DFT results

Compound  Symmetry  Method  Result
PtSe  R-3m  r²SCAN+rVV10  interband ε$_2$ at 0.5 eV 32; interband ε$_2$ at 0.75 eV 17; interband ε$_2$ at 1 eV 22; interband ε$_2$ at 1.25 eV 24; interband ε$_2$ at 1.5 eV 20; interband ε$_2$ at 2 eV 18
Nb$_2$Ge  Pnma, #62  r2SCAN  interband ε$_2$ at 0.5 eV 72; interband ε$_2$ at 0.75 eV 48; interband ε$_2$ at 1 eV 38; interband ε$_2$ at 1.25 eV 33; interband ε$_2$ at 1.5 eV 29; interband ε$_2$ at 2 eV 25
Zn$_{16}$NiY$_2$  R3m, #160  r2SCAN  interband ε$_2$ at 3 eV 18; interband ε$_2$ at 5 eV 6.7
AgRhYCa  P4mm, #99  r2SCAN  interband ε$_2$ at 0.5 eV 54; interband ε$_2$ at 0.75 eV 32; interband ε$_2$ at 1 eV 25; interband ε$_2$ at 1.25 eV 19; interband ε$_2$ at 1.5 eV 15; interband ε$_2$ at 2 eV 9.7
ordered TaW$_{0.8}$Mo$_{0.2}$  P4/mmm, #123  r2SCAN  interband ε$_2$ at 0.5 eV 25; interband ε$_2$ at 0.75 eV 22; interband ε$_2$ at 1 eV 22; interband ε$_2$ at 1.25 eV 23; interband ε$_2$ at 1.5 eV 23; interband ε$_2$ at 2 eV 14
Ca3Cu4Ga4  I-43m  r2SCAN  interband ε$_2$ at 0.5 eV 58; interband ε$_2$ at 0.75 eV 30; interband ε$_2$ at 1 eV 30; interband ε$_2$ at 1.25 eV 26; interband ε$_2$ at 1.5 eV 28; interband ε$_2$ at 2 eV 18
Ga$_3$LaGe  Cmcm, #63  r2SCAN  interband ε$_2$ at 3 eV 19; interband ε$_2$ at 5 eV 7.0
ordered Ta$_{0.6}$Nb$_{0.4}$  I4/mmm, #139  r2SCAN  interband ε$_2$ at 3 eV 18; interband ε$_2$ at 5 eV 20
Ga$_3$Sc$_2$Si$_2$  C2/m, #12  r2SCAN  interband ε$_2$ at 3 eV 21; interband ε$_2$ at 5 eV 10
Ca2TiPt4Si3  P-4m2  r2SCAN  interband ε$_2$ at 3 eV 11; interband ε$_2$ at 5 eV 8.2
InAuCuZr  F$\bar{4}$3m, #216  r2SCAN  interband ε$_2$ at 3 eV 16; interband ε$_2$ at 5 eV 12
Ga$_2$In$_2$Sr$_3$  C2/m, #12  r2SCAN  interband ε$_2$ at 3 eV 8.0; interband ε$_2$ at 5 eV 4.7
Ga$_4$LaNa  P$\bar{6}$m2, #187  r2SCAN  interband ε$_2$ at 3 eV 17; interband ε$_2$ at 5 eV 6.4
Sn$_4$Zn$_2$Au  R$\bar{3}$m, #166  r2SCAN  interband ε$_2$ at 0.5 eV 167; interband ε$_2$ at 0.75 eV 146; interband ε$_2$ at 1 eV 98; interband ε$_2$ at 1.25 eV 50; interband ε$_2$ at 1.5 eV 37; interband ε$_2$ at 2 eV 22
Au$_3$Ba$_6$N$_2$  I4/mmm, #139  r2SCAN  interband ε$_2$ at 3 eV 2.8; interband ε$_2$ at 5 eV 5.6
Pd$_2$CaBa$_2$  Immm, #71  r2SCAN  interband ε$_2$ at 3 eV 8.7; interband ε$_2$ at 5 eV 2.7